Calculated properties

crystal, space group, method, result
delta-WN, -, PBE, volume of the conventional unit cell 20.75 Å³; number of atoms in the cell 2
In4Al2As5Sb, P1, r2SCAN, volume of the conventional unit cell 330.3 Å³; number of formula units Z 1
Ti3NbO8, P2/m, PBE, cell volume 132.2 Å³; number of formula units Z 1
Ca3Mg2In3, Immm, r2SCAN, cell volume (Z = 2) 422.6 Å³
K2PO3F, Pnma, PBEsol, unit cell volume 453.9 Å³; number of atoms in the cell 28
Zr5TiN2, Cmcm, r2SCAN, unit cell volume (32 atoms) 558.4 Å³
BeMg3Te4, P-43m, PBEsol, conventional cell volume (8 atoms) 241.8 Å³
C2H6O2, P212121, r2SCAN+D3(BJ), cell volume V (40 atoms) 301.8 Å³
C10H4Br2N4S4, P21/c, r2SCAN+D3(BJ), volume of the conventional unit cell (Z = 2) 719.3 Å³
Mg3BAsO3, P63/mmc, PBEsol, cell volume 215.8 Å³; number of atoms in the cell 16; volume per atom 13.49 Å³
monazite CePO4, -, r2SCAN, cell volume V (Z = 4) 302.2 Å³
Cs2Be2(SO4)3, P1, r2SCAN, cell volume V 301.5 Å³; number of atoms in the cell 19
Ag2PdSn, Pm, PBE, volume of the unit cell (8 atoms) 146.1 Å³; volume per atom 18.26 Å³
In4Al4NAs7, R3m, GFN1-xTB (tight binding), "cell volume V (hexagonal axes, Z = 3) 1078 Å³"
Hg4S3Se, Pmn21, PBEsol, unit cell volume 422.8 Å³; number of atoms in the cell 16
Ti9Zn3C2N, P-3m1, r2SCAN, volume of the conventional unit cell 211.0 Å³; number of formula units Z 1